Calculated properties

Q: What does r²SCAN give for kesterite ZnCu₂SiS₄ (I4̄)?
A: The unit-cell volume is 286.7 Å³, the number of formula units Z is 2 and the volume per atom is 17.92 Å³.